DFT results

PuThNa2F8 in I-4m2
functional: r2SCAN meta-GGA
NN Th–F separation: 2.35 Å
NN Na–F separation: 2.46 Å
NN Pu–F separation: 2.48 Å

cubic TiS2 in Fd-3m, -2.25% biaxial strain in the (110) plane
functional: HSE06 hybrid DFT
strain energy Es: 8.537 meV atom⁻¹
half-trace of the in-plane stress tensor (compression negative): -2.645 GPa

ordered Ba0.5Sr1.5Zn in P4mm
functional: HSE06 hybrid DFT
lowest ω_opt(Γ) (< 0 if imaginary): 30.40 1/cm

GaScO3 in P63cm
functional: HSE06 hybrid DFT
calculated energy gap: 4.99 eV